orthorhombic SrMgAgZn$_{2}$ (No. 44) by r2SCAN meta-GGA → reflectance (450 nm) 64 %, reflectance (550 nm) 73 %, reflectance (633 nm) 85 %, reflectance (650 nm) 85 %